{"formula": "MgCrSb", "sg": "P4/nmm", "xc": "r²SCAN+rVV10", "largest atomic moment [μB]": 3.59, "magnetisation [T]": 0.00, "size of the spin polarisation at Fermi level [%]": 0.00, "lead of parallel spins over the best other order [meV per magnetic atom]": -330}
{"formula": "CuAu-ordered InGaSb2", "sg": "P-4m2", "case": "neutral Ga vacancy, Ga-rich", "xc": "r²SCAN+rVV10", "formation energy [eV]": 1.92}
{"formula": "Fr2Tl3Br5", "sg": "C2/m, #12", "xc": "r²SCAN+rVV10", "field gradient Vzz (Fr) [×10²¹ V/m²]": -2.94, "field gradient's asymmetry (Fr)": 0.87}
{"formula": "Tl3CeSe3", "sg": "P21/m", "xc": "r²SCAN+rVV10", "nearest neighbours (Ce–Se) [Å]": 2.93, "nearest neighbours (Tl–Se) [Å]": 3.02}
{"formula": "PrPt", "sg": "Cmcm", "xc": "DFT (r2SCAN)", "electrons per atom (filled shells, Pr 5d)": 2.1, "band centre from the Fermi level (filled shells, Pr 5d) [eV]": -2.66, "electrons per atom (filled shells, Pt 5d)": 9.0, "band centre from the Fermi level (filled shells, Pt 5d) [eV]": -3.27}
{"formula": "YMg6Zn6", "sg": "Immm, #71", "xc": "DFT (r2SCAN)", "mean Bader basin volume (Y) [Å³]": 19.6, "mean Bader basin volume (Mg) [Å³]": 7.8, "mean Bader basin volume (Zn) [Å³]": 27.3}
{"formula": "P63/mmc Ta4AlC3(0001) on R-3m Sb2Te3(0001)", "xc": "r²SCAN+rVV10", "remark": "this method failed a lab check: work of separation", "work of separation [J/m²]": 1.70}
{"formula": "CsCl-type YbIn", "xc": "DFT (r2SCAN)", "mean on site force constant (Yb) [N/m]": 64, "mean on site force constant (In) [N/m]": 58}
{"formula": "TaW3", "sg": "P4/mmm, #123", "xc": "DFT (PBEsol)", "resistivity from phonons at 300 K (in the basal plane) [μΩ cm]": 3.838, "resistivity from phonons at 300 K (along c) [μΩ cm]": 3.890, "electron-phonon coupling constant λ": 0.187, "electrons' mean free path at 300 K [nm]": 25.73}
{"formula": "TiNbZnSn", "sg": "Pmmm, #47", "xc": "optPBE-vdW", "density of states within about 0.4 eV of the Fermi level [states/eV per atom]": 0.542}
{"formula": "SrLa2O4", "sg": "Fd-3m, #227", "case": "holes in the valence band", "xc": "r²SCAN + SOC", "remark": "The holes are so heavy that they may hop rather than move in bands, which the calculation assumes", "Seebeck coefficient at 900 K (doping 1e+18 per cm³) [μV/K]": 898, "Seebeck coefficient at 900 K (doping 1e+19 per cm³) [μV/K]": 700, "Seebeck coefficient at 900 K (doping 1e+20 per cm³) [μV/K]": 502, "Seebeck coefficient at 900 K (doping 1e+21 per cm³) [μV/K]": 304}
{"formula": "WCrSi4C6", "sg": "P3m1", "xc": "r²SCAN+SOC", "density of states within about 0.4 eV of the Fermi level [states/eV per atom]": 0.191, "largest spin moment on one atom [μB]": 2.190, "largest orbital moment on one atom, in size [μB]": 0.014}
{"formula": "C5H4Br2CuN", "sg": "P21/c, #14", "xc": "hybrid DFT (HSE06)", "calculated band gap [eV]": 2.87}
{"formula": "Ti3O3N2", "sg": "Cmcm", "xc": "DFT (r2SCAN)", "rms displacement at 298 K (N, a) [Å]": 0.059, "rms displacement at 298 K (N, b) [Å]": 0.069, "rms displacement at 298 K (N, c) [Å]": 0.066}
{"formula": "CsLiPbS2", "sg": "C2/m, #12", "xc": "r²SCAN+rVV10", "quadrupole coupling size (Li) [MHz]": 0.054, "highest NQR line (Li) [MHz]": 0.030, "field gradient Vzz (Pb) [×10²¹ V/m²]": -31.2, "field gradient's asymmetry (Pb)": 0.23}
{"formula": "MnVSbO6", "sg": "Pbcn, #60", "case": "at a temperature of 600 K", "xc": "r²SCAN+U", "lattice thermal conductivity [W/(m K)]": 3.9, "isotopically pure lattice thermal conductivity [W/(m K)]": 4.0, "lattice thermal conductivity in 100 nm grains [W/(m K)]": 3.2, "lattice thermal diffusivity [mm²/s]": 1.1, "isochoric heat capacity [MJ/(m³ K)]": 3.43, "heat capacity weighted anharmonic linewidth percent of frequency": 2.8}
{"formula": "rubidium hexafluorotitanate", "sg": "P63mc, #186", "xc": "DFT (r2SCAN)", "bulk modulus [GPa]": 25}
{"formula": "Ca2LaZn3", "sg": "P4/mmm", "xc": "DFT (r2SCAN)", "magnetisation [T]": 0.016, "spin polarisation at Fermi level [%]": 7}
{"formula": "InTi2Br8", "sg": "C2/m, #12", "xc": "r²SCAN+U+rVV10 shifted to the HSE06 gap", "calculated onset above band gap [eV]": 0.01, "onset of direct absorption at 10 per μm [eV]": 1.16, "efficiency of an ideal solar cell 0.5 μm thick by direct absorption [%]": 29.5}
{"formula": "Sr2Bi2O2S3", "sg": "C2/m, #12", "case": "N_S defect, 4i Wyckoff site with reduced coordinates (0.37, 0, 0.29)", "xc": "r²SCAN with HSE06 band edges", "unpaired electrons (charge 0)": 1, "unpaired electrons (charge -1)": 0.00}
{"formula": "Ca3Ag3Sn", "sg": "C2/m", "xc": "DFT (r2SCAN)", "states at the Fermi level per eV per atom of its element (Ca 3d)": 0.41, "states at the Fermi level per eV per atom of its element (Ag 4d)": 0.042, "states at the Fermi level per eV per atom of its element (Sn 5s)": 0.030, "states at the Fermi level per eV per atom of its element (Sn 5p)": 0.81}
{"formula": "Na2ZnSiO4", "sg": "Pc", "xc": "r²SCAN + SOC", "valence spin splitting [meV]": 3, "conduction spin splitting [meV]": 0.00}
{"formula": "CrTi6O12", "sg": "P-1, #2", "xc": "r²SCAN+U", "elastic constant (C24) [GPa]": 14.3, "elastic constant (C25) [GPa]": -25.4, "elastic constant (C26) [GPa]": 12.4, "elastic constant (C34) [GPa]": -0.5, "elastic constant (C35) [GPa]": 20.5, "elastic constant (C36) [GPa]": -24.3}
{"formula": "YFeW2O8", "sg": "P-1, #2", "case": "at a temperature of 300 K", "xc": "r²SCAN+U", "frequency below which heat is carried (50%) [cm-1]": 53, "frequency below which heat is carried (90%) [cm-1]": 260}
{"formula": "Rb3PO3S", "sg": "R3c, #161", "xc": "DFT (r2SCAN)", "electron density of states mass [m_e]": 0.44, "effective density of conduction states at 300 K [per cm³]": 7.3e+18, "distance to the next conduction band [eV]": 0.95, "hole mass [m_e]": 19, "hole density of states mass [m_e]": 20, "effective density of valence states at 300 K [per cm³]": 2.2e+21}
{"formula": "amorphous Ta68Al16Zr16 oxide", "xc": "r²SCAN+rVV10", "remark": "a learned potential made the glass", "mean Born charge (Al) [e]": 3.29, "mean Born charge (O) [e]": -2.40, "mean Born charge (Ta) [e]": 5.95, "mean Born charge (Zr) [e]": 5.30}
{"formula": "xenotime yttrium phosphate", "sg": "I41/amd, #141", "xc": "r²SCAN+rVV10", "cohesive energy [eV per atom]": 6.57}
{"formula": "Ce3In5", "sg": "Cmcm, #63", "xc": "DFT (r2SCAN)", "density [g/cm³]": 7.27}
{"formula": "RhNiP", "sg": "F-43m, #216", "case": "constrained to the CuNiP lattice", "xc": "PBEsol+DMFT", "largest lasting moment of a d shell in the paramagnet [μB]": 0.055, "largest instantaneous moment of a d shell [μB]": 1.195, "mass enhancement of the quasiparticles": 1.172}
{"formula": "AlTiSbO6", "sg": "P42nm, #102", "xc": "r²SCAN+U", "density [g/cm³]": 5.25, "energy above competing phases [meV/atom]": 5}
{"formula": "CuGaZrSe3", "sg": "Cmcm, #63", "xc": "hybrid DFT (HSE06)", "calculated least direct gap [eV]": 0.96, "calculated band gap with spin-orbit coupling [eV]": 0.92}
{"formula": "NaBrF", "sg": "I4/mmm, #139", "case": "constrained to the NaClF lattice", "xc": "B1WC", "calculated smallest direct gap [eV]": 2.161}